Simulation summary

At the r²SCAN level, monoclinic ordered Y3GeSe1.5S0.5 in C2/m, monoclinic shows a closest Y–Ge contact distance of 2.79 Å, a closest Y–S contact distance of 2.85 Å and a closest Y–Se contact distance of 2.94 Å.
According to r2SCAN+rVV10, Rb3LiPu2Se6 in C2/m has a closest Pu–Se contact distance of 2.83 Å, a closest Li–Se contact distance of 2.90 Å and a closest Rb–Se contact distance of 3.40 Å.
At the r²SCAN level, monoclinic Ba1 F5 Pd1 in C2/c, monoclinic shows a closest Pd–F contact distance of 1.94 Å and a closest Ba–F contact distance of 2.69 Å.
At the r2SCAN+rVV10 level, V2MoTe6 in C2/m shows a closest V–Te contact distance of 2.60 Å and a closest Mo–Te contact distance of 2.75 Å.
At the r2SCAN+rVV10 level, orthorhombic Ag1 Br4 Li1 Sn1 in Imma, orthorhombic shows a closest Li–Br contact distance of 2.52 Å, a closest Ag–Br contact distance of 2.85 Å and a closest Sn–Br contact distance of 2.96 Å.
According to r2SCAN+U, Pu2HCl3 in C2/m has a closest Pu–H contact distance of 2.39 Å and a closest Pu–Cl contact distance of 2.80 Å.
According to r²SCAN, Na4CuTeO6 in C2/c has a closest Te–O contact distance of 1.89 Å, a closest Cu–O contact distance of 1.97 Å and a closest Na–O contact distance of 2.22 Å.
At the r²SCAN level, orthorhombic Ba1 Mg1 O7 Te2 in Ama2, orthorhombic shows a closest Te–O contact distance of 1.85 Å, a closest Mg–O contact distance of 2.01 Å and a closest Ba–O contact distance of 2.80 Å.
At the r²SCAN level, orthorhombic Ni1 Pd1 Zr4 in Cmmm, orthorhombic shows a closest Zr–Ni contact distance of 2.85 Å and a closest Zr–Pd contact distance of 2.85 Å.
At the r2SCAN+rVV10 level, tetragonal As1 Cl6 Na1 Rb2 in I4/m, tetragonal shows a closest As–Cl contact distance of 2.49 Å, a closest Na–Cl contact distance of 2.69 Å and a closest Rb–Cl contact distance of 3.35 Å.
According to r²SCAN, tetragonal Ge1 Mn3 Rh4 in I4/mmm, tetragonal has a closest Mn–Rh contact distance of 2.60 Å and a closest Rh–Ge contact distance of 2.60 Å.
According to r²SCAN, tetragonal Co1 Cr1 Ti2 in P4/mmm, tetragonal has a closest Ti–Co contact distance of 2.59 Å and a closest Ti–Cr contact distance of 2.64 Å.
At the r2SCAN+rVV10 level, monoclinic C12H7N2O7Pr in Cc, monoclinic shows a closest O–H contact distance of 0.97 Å, a closest C–H contact distance of 1.08 Å, a closest C–O contact distance of 1.26 Å, a closest C–N contact distance of 1.33 Å and a closest Pr–O contact distance of 2.42 Å.
According to r2SCAN+rVV10, triclinic Ge1 Po3 Rb1 in P-1, triclinic has a closest Ge–Po contact distance of 2.67 Å and a closest Rb–Po contact distance of 3.72 Å.
According to r²SCAN, trigonal C1 Hf1 Zr1 in P3m1, trigonal has a closest Hf–C contact distance of 2.27 Å and a closest Zr–C contact distance of 2.30 Å.
At the r2SCAN+rVV10 level, NaMgPuCl6 in P-31c shows a closest Mg–Cl contact distance of 2.51 Å, a closest Pu–Cl contact distance of 2.72 Å and a closest Na–Cl contact distance of 2.81 Å.